DFT results

Ti$_2$Ta$_2$CoAl$_7$ [Imm2] by GGA-PBEsol -> magnetization M 0.0 μB/atom
Ag$_2$Zn$_4$Al$_3$ [C2/m] by r²SCAN -> mean atoms-in-molecules (AIM) charge on Ag -0.41 e, mean atoms-in-molecules (AIM) charge on Zn -0.36 e, mean atoms-in-molecules (AIM) charge on Al 0.76 e
Mn$_2$Ir$_2$Co$_2$GaSi [P$\bar{4}$m2] by r²SCAN -> ΔH$_f$ -0.5 eV atom⁻¹
Cu$_2$PtRuO$_5$ [Pm] by r²SCAN -> magnetization M 0.0 μB/atom